Simulation summary

La2PS in P4/mmm / r²SCAN+rVV10 / density of states at the Fermi energy: 0.34 per eV per atom
Ca3Ni8Pd in R-3m / r²SCAN / density of states at the Fermi energy: 0.61 per eV per atom